Computed values

Task: estimate the r2SCAN+rVV10 result for anti-Th3P4-type La₄Sb₃.
Answer: volume of the unit cell 905.5 Å³ and number of formula units Z 4

Task: estimate the SevenNet-l3i5+D3(BJ) (machine-learned potential) result for MgCdSSe [P3m1, no. 156].
Answer: volume of the unit cell 101.7 Å³, number of formula units Z 1 and volume per atom 25.42 Å³

Q: What does r²SCAN give for TiGeSb [P4/nmm, no. 129]?
A: The volume of the unit cell is 112.9 Å³, the number of formula units Z is 2 and the volume per atom is 18.82 Å³.

Q: What does r²SCAN give for Mn3Si [Fm-3m]?
A: The volume of the unit cell is 180.2 Å³ and the number of formula units Z is 4.

Task: estimate the AM05 result for CdHg₅Te₆ [Pm, no. 6].
Answer: volume of the unit cell 420.2 Å³, number of formula units Z 1 and volume per atom 35.02 Å³

Q: What does r2SCAN+U give for LiMnFeCl₆ [Pnn2, no. 34]?
A: The volume of the unit cell (18 atoms) is 382.0 Å³ and the volume per atom is 21.22 Å³.

Task: estimate the r2SCAN+SOC result for Pt₄Mg₃Al [I4/mmm, no. 139].
Answer: volume of the unit cell (16 atoms) 241.2 Å³ and volume per atom 15.08 Å³

Task: estimate the r2SCAN+rVV10 result for GeSe [Cmcm].
Answer: volume of the unit cell (8 atoms) 181.8 Å³ and volume per atom 22.72 Å³

Q: What does PET-OMAD-S (machine-learned potential) give for RhCuAl₂ [P4/mmm, no. 123]?
A: The volume of the unit cell (4 atoms) is 51.97 Å³.

Task: estimate the LDA result for ZnIn₂Cl₄ [C2/m, no. 12].
Answer: volume of the unit cell 315.0 Å³, number of atoms in the cell 14 and volume per atom 22.50 Å³

Task: estimate the SevenNet-l3i5 (machine-learned potential) result for K₃In₂GaO₆ [C2/m, no. 12].
Answer: volume of the unit cell (24 atoms) 343.1 Å³ and volume per atom 14.30 Å³

Q: What does HSE06 give for Rh2O3(II)-type In₂O₃?
A: The volume of the unit cell is 245.2 Å³ and the number of formula units Z is 4.

Q: What does MACE-MPA-0 (machine-learned potential) give for BiNbO₄ [P2/c, no. 13]?
A: The volume of the unit cell (12 atoms) is 163.6 Å³.

Q: What does r2SCAN+rVV10 give for NaLaNiO₄ [P4/nmm, no. 129]?
A: The volume of the unit cell (14 atoms) is 169.4 Å³.

Q: What does GFN1-xTB (tight binding) give for SbB₄As₅ [R3m, no. 160]?
A: The volume of the unit cell (hexagonal axes, 30 atoms) is 442.5 Å³ and the volume per atom is 14.75 Å³.

Task: estimate the PET-MAD-S 1.6 (machine-learned potential) result for Cs2SnCl2At2 [I4/mmm].
Answer: volume of the unit cell 616.3 Å³, number of atoms in the cell 14 and volume per atom 44.02 Å³